First-principles data

Crystal, Symmetry, Method, Result
Ba4SrSn3O12, Im-3m, r2SCAN, intraband plasma frequency 1.24 eV; Fermi-surface rms average of vF 1.25 ×10⁵ m/s; ρλ 43.0 ×10⁻¹⁶ Ω m²; current spin polarization -100 %
Cs2NaInBr4, P2/m, r2SCAN+rVV10, average partial charge on cesium by Bader partitioning 0.82 e; average partial charge on sodium by Bader partitioning 0.89 e; average partial charge on indium by Bader partitioning 0.71 e; average partial charge on bromine by Bader partitioning -0.81 e